DFT results

According to r2SCAN+rVV10, amorphous Al76Si12Zr12 oxide (remark: a learned potential made the glass) has a Cahill minimum lattice thermal conductivity at 300 K of 1.3 W m⁻¹ K⁻¹, a Cahill-Pohl minimum thermal conductivity at high temperature of 1.7 W m⁻¹ K⁻¹, a longitudinal wave velocity of 7.38 km s⁻¹ and a transverse elastic wave velocity of 4.02 km s⁻¹. According to r2SCAN+rVV10, melt-quenched amorphous (Ta2O5)0.471(MgO)0.529 (remark: a learned potential made the glass) has a Cahill minimum lattice thermal conductivity at 300 K of 0.86 W m⁻¹ K⁻¹, a Cahill-Pohl minimum thermal conductivity at high temperature of 0.94 W m⁻¹ K⁻¹, a longitudinal wave velocity of 4.48 km s⁻¹ and a transverse elastic wave velocity of 2.41 km s⁻¹.